Calculated properties

r2SCAN run on As2S (space group C2/c, no. 15) finished: cell volume (24 atoms) = 705.6 Å³
r2SCAN run on SrAg2Se2 (space group P-3m1) finished: unit cell volume (5 atoms) = 124.2 Å³